Computed values

formula & symmetry & theory & result \\
\hline
Zr6HgCd & P4/mmm & PET-MAD, harmonic (on a structure that the potential relaxed and DFT didn't) & MLIP ratio of the top to the bottom of the first phonon gap (1 if gapless) 1; MLIP zero-point energy E$_{ZPE}$ 21.1 meV per atom; MLIP vibrational entropy S$_{vib}$ at 298 K 336.8 J/(mol K); MLIP harmonic C$_V$(298 K) 194.4 J/(mol K) \\
tetragonal BeZnSn$_2$Sb$_4$ & #111 & PET-OMAD, harmonic (on a structure that the potential relaxed and DFT didn't) & MLIP ratio of the top to the bottom of the first phonon gap (1 if gapless) 1.79; MLIP zero-point energy E$_{ZPE}$ 29.3 meV per atom; MLIP vibrational entropy S$_{vib}$ at 298 K 313.6 J/(mol K); MLIP harmonic C$_V$(298 K) 186.4 J/(mol K) \\
rhombohedral Ca$_2$BiI & #166 & a learned potential, harmonic, on a structure that the potential relaxed and DFT didn't & MLIP ratio of the top to the bottom of the first phonon gap (1 if gapless) 1.67; MLIP zero-point energy E$_{ZPE}$ 19.9 meV per atom; MLIP vibrational entropy S$_{vib}$ at 298 K 184.8 J/(mol K) \\
orthorhombic RhH$_3$ & #71 & a learned potential, harmonic, on a structure that the potential relaxed and DFT didn't & MLIP ratio of the top to the bottom of the first phonon gap (1 if gapless) 2; MLIP zero-point energy E$_{ZPE}$ 147.6 meV per atom; MLIP vibrational entropy S$_{vib}$ at 298 K 39.2 J/(mol K) \\